formula; space group; method; remark; result
monoclinic Cd1 Mg5 O6; #10; optB88-vdW; -; unit cell volume (12 atoms) 124.8 Å³
hexagonal Br2 Mn1; #186; rev-vdW-DF2; -; "cell volume (6 atoms) 158.8 Å³; volume per atom 26.46 Å³"
rhombohedral Cu3 Y2 Zn1; #166; HSE06; -; unit cell volume (hexagonal axes, 18 atoms) 324.6 Å³
orthorhombic Ga1 In1 S3; #36; r²SCAN+D3(BJ); -; "volume of the conventional unit cell (Z = 4) 444.9 Å³; volume per atom 22.24 Å³"
tetragonal Ni4 Si1; #87; r2SCAN; -; "unit-cell volume 104.2 Å³; number of formula units Z 2; volume per atom 10.42 Å³"
CdSiN2; R3m; r2SCAN; -; "unit cell volume (hexagonal axes) 146.5 Å³; number of atoms in the cell 12"
Zr3Mn3Ir3SiGe2; Imm2; SevenNet-l3i5 (machine-learned potential); doubtful: it relaxed to a cell whose proportions differ from the given one's by over 8%; "volume of the conventional unit cell 359.2 Å³; number of atoms in the cell 24; volume per atom 14.97 Å³"
hexagonal Sr1 Te1; #194; PBEsol; -; volume of the unit cell (4 atoms) 146.8 Å³
orthorhombic Au3 La2 Pt1; #25; r2SCAN; -; "unit cell volume 144.8 Å³; number of atoms in the cell 6"
PbGe3C; Imm2; r2SCAN; -; unit cell volume (Z = 4) 392.6 Å³
tetragonal Ag1 Mg3 Y4; #123; r2SCAN; -; "conventional cell volume (Z = 1) 212.5 Å³; volume per atom 26.57 Å³"
Mo5As4; I4/m; PBEsol; -; cell volume (Z = 2) 297.4 Å³